amorphous Si0.73Al0.27O0.541N0.883 by r2SCAN+rVV10 (remark: a learned potential made the glass) => ⟨Z*⟩ of Al 2.80 e, ⟨Z*⟩ of N -2.30 e, ⟨Z*⟩ of O -1.95 e, ⟨Z*⟩ of Si 3.20 e
amorphous (Al2O3)0.77(La2O3)0.23 by r2SCAN+rVV10 (remark: a learned potential made the glass) => ⟨Z*⟩ of Al 2.71 e, ⟨Z*⟩ of La 3.92 e, ⟨Z*⟩ of O -1.99 e
amorphous Ge48Si12Se40 (at.%) by r2SCAN+rVV10 (remark: a learned potential made the glass) => ⟨Z*⟩ of Ge 1.15 e, ⟨Z*⟩ of Se -1.96 e, ⟨Z*⟩ of Si 1.80 e
amorphous Si0.61Y0.39O1.119N0.457 by r2SCAN+rVV10 (remark: a learned potential made the glass) => ⟨Z*⟩ of N -2.37 e, ⟨Z*⟩ of O -2.06 e, ⟨Z*⟩ of Si 3.17 e, ⟨Z*⟩ of Y 3.71 e
amorphous Hf0.52Sc0.48O0.704N0.704 by r2SCAN+rVV10 (remark: a learned potential made the glass) => ⟨Z*⟩ of Hf 4.69 e, ⟨Z*⟩ of N -3.28 e, ⟨Z*⟩ of O -2.70 e, ⟨Z*⟩ of Sc 3.73 e
amorphous (SnO2)0.62(ZnO)0.24(HfO2)0.14 by r2SCAN+rVV10 (remark: a learned potential made the glass) => ⟨Z*⟩ of Hf 4.90 e, ⟨Z*⟩ of O -2.14 e, ⟨Z*⟩ of Sn 4.10 e, ⟨Z*⟩ of Zn 2.25 e
amorphous (Nb2O5)0.348(HfO2)0.435(Ta2O5)0.101(TiO2)0.116 by r2SCAN+rVV10 (remark: a learned potential made the glass) => ⟨Z*⟩ of Hf 5.25 e, ⟨Z*⟩ of Nb 5.89 e, ⟨Z*⟩ of O -2.47 e, ⟨Z*⟩ of Ta 6.39 e, ⟨Z*⟩ of Ti 4.88 e
amorphous (Al2O3)0.429(MgO)0.471(SiO2)0.1 by r2SCAN+rVV10 (remark: a learned potential made the glass) => ⟨Z*⟩ of Al 2.67 e, ⟨Z*⟩ of Mg 2.02 e, ⟨Z*⟩ of O -1.81 e, ⟨Z*⟩ of Si 3.07 e
amorphous Al86La8Y6 oxynitride with 30% N by r2SCAN+rVV10 (remark: a learned potential made the glass) => ⟨Z*⟩ of Al 2.64 e, ⟨Z*⟩ of La 3.94 e, ⟨Z*⟩ of N -2.34 e, ⟨Z*⟩ of O -2.07 e, ⟨Z*⟩ of Y 3.58 e
amorphous B44N41H8C7 (ρ = 2.928 g/cm³) by r2SCAN+rVV10 (remark: a learned potential made the glass; the glass is under strong stress) => ⟨Z*⟩ of B 1.97 e, ⟨Z*⟩ of C -0.33 e, ⟨Z*⟩ of H 0.09 e, ⟨Z*⟩ of N -2.10 e
amorphous Hf0.67La0.33O0.995N0.56 by r2SCAN+rVV10 (remark: a learned potential made the glass) => ⟨Z*⟩ of Hf 4.65 e, ⟨Z*⟩ of La 4.28 e, ⟨Z*⟩ of N -3.29 e, ⟨Z*⟩ of O -2.69 e
amorphous Ge32P12Te18S38 (at.%) by r2SCAN+rVV10 (remark: a learned potential made the glass) => ⟨Z*⟩ of Ge 2.29 e, ⟨Z*⟩ of P 0.45 e, ⟨Z*⟩ of S -1.71 e, ⟨Z*⟩ of Te -0.74 e
amorphous Ge17As28Se55 (at.%) by r2SCAN+rVV10 (remark: a learned potential made the glass) => ⟨Z*⟩ of As 1.10 e, ⟨Z*⟩ of Ge 2.33 e, ⟨Z*⟩ of Se -1.29 e
amorphous Ge14Si23Se63 (at.%) by r2SCAN+rVV10 (remark: a learned potential made the glass) => ⟨Z*⟩ of Ge 1.98 e, ⟨Z*⟩ of Se -1.26 e, ⟨Z*⟩ of Si 2.25 e